Simulation summary

Task: estimate the r2SCAN+rVV10 result for SrBi (P63/mmc, hexagonal).
Answer: width of hyperbolic range 1.46 eV and mean interband ε2 from 800 to 2500 nm 0.10